Simulation summary

We ran r²SCAN with spin–orbit coupling on hole-type charge carriers in ordered Ga0.5Al0.5O [R-3m] (remark: The undoped crystal's own electrons and holes change the coefficient by 10 μV/K or more up to 10¹⁹ per cm³ at 300 K, up to 10²⁰ at 600 K and up to 10²⁰ at 900 K, and the second set's often at heavier doping and lower temperature too. Those values hang on the overlap, and on giving electrons and holes the same relaxation time. r2SCAN can close a real gap. HSE06 gives these bands a gap of 0.08 eV) and found that its (S²σ/τ)_max at T = 300 K is 9.3 ×10¹⁰ W/(m K² s), its (S²σ/τ)_max at T = 600 K is 14 ×10¹⁰ W/(m K² s) and its (S²σ/τ)_max at T = 900 K is 16 ×10¹⁰ W/(m K² s).

We ran r²SCAN+rVV10 on a film of Cmcm ScGe(010) on F-43m GaAs(110) and found that its minimum interfacial distance is 2.62 Å and its interfacial dipole energy is -1.87 eV.

When hole-type charge carriers in AuSn2As3 [Cc] is calculated with r²SCAN with spin–orbit coupling (remark: The undoped crystal's own electrons and holes change the coefficient by 10 μV/K or more up to 10²⁰ per cm³ at 300 K, up to 10²⁰ at 600 K and up to 10²¹ at 900 K, and the second set's often at heavier doping and lower temperature too. Those values, of which some even have their sign reversed, hang on the overlap, and on giving electrons and holes the same relaxation time. r2SCAN can close a real gap. HSE06 gives these bands no gap), the Seebeck coefficient S at T = 900 K and doping concentration 1e+18 cm⁻³ is -36 μV/K, the Seebeck coefficient S at T = 900 K and doping concentration 1e+19 cm⁻³ is -34 μV/K, the Seebeck coefficient S at T = 900 K and doping concentration 1e+20 cm⁻³ is -20 μV/K and the Seebeck coefficient S at T = 900 K and doping concentration 1e+21 cm⁻³ is 59 μV/K.

When FeCoSi (10-10) [P-3m1] is calculated with r2SCAN, the specific surface energy is 2.3 J/m2.

When Nb5CrRu10B4 [P4/m] is calculated with r2SCAN, the B 2p electron count per atom (filled states) is 2.4 and the barycentre of the filled part of the B 2p band referenced to the Fermi energy is -4.64 eV.

We ran PBE0 on calcite-type CoCO3 and found that its calculated minimum direct band gap is 5.54 eV.

When Ra3TiNb2O9 [C2/m] is calculated with r²SCAN+U, the Ti spin moment magnitude (with SOC) is 0.72 μ_B.

When a film of R-3m Ba2NF(0001) on P-3m1 ZrSe2(0001) is calculated with r²SCAN+rVV10, the work of separation W_sep is 0.58 J/m2 and the minimum interfacial distance is 3.07 Å.

When CaMgBiBr [R-3m] is calculated with evGW0@r²SCAN, the calculated energy band gap is 2.3 eV.

When Zr6Pt2C [P21/c] is calculated with r2SCAN, the unscreened plasma frequency is 1.22 eV, the rms electron group velocity at EF is 1.37 ×10⁵ m/s, the product of resistivity and mean free path is 49.2 ×10⁻¹⁶ Ω m², the minimum unscreened plasma frequency is 1.07 eV, the ħω_p (max) is 1.36 eV and the figure of merit ρλ along the optimal transport axis is 44.0 ×10⁻¹⁶ Ω m².

When Mn2FeTaO6 [R3] is calculated with r²SCAN+U, the B0 is 168 GPa.

When neutral antisite Na on the Sr sublattice (Na_Sr) in Na2SrPbCl6 [R3] (40-atom cell) is calculated with WC, the total spin magnetic moment of the cell is 0.970 μ_B and the largest single-site spin moment (m_max) is 0.042 μ_B.

We ran r²SCAN+rVV10 on melt-quenched amorphous 89.1SiO2·3.6B2O3·7.3ZnO (remark: a learned potential made the glass; the cells have voids) and found that its specific heat capacity in the harmonic approximation at 500 K is 0.940 J/(g K) and its specific heat capacity in the harmonic approximation at 600 K is 1.00 J/(g K).

When a film of Fm-3m CaF2(111) on C2/c LaNbO4(22-1) is calculated with r²SCAN+rVV10, the work of separation W_sep is 1.62 J/m2, the minimum interfacial distance is 2.38 Å and the interfacial dipole energy is -0.58 eV.

When YCuMg5 [P4/mmm] is calculated with r2SCAN, the theoretical density is 2.841 g/cm^3, the average nearest-neighbor distance is 2.858 Å, the lattice constant a is 4.557 Å, the unit-cell parameter c is 7.711 Å and the avg. 1NN shell distance (Mg site) is 3.162 Å.

We ran r2SCAN on Mg3Ir3Si8 (110) [F-43m] (MgSi2 termination above 2 Ir and 4 Si) and found that its specific surface energy is 1.5 J/m2.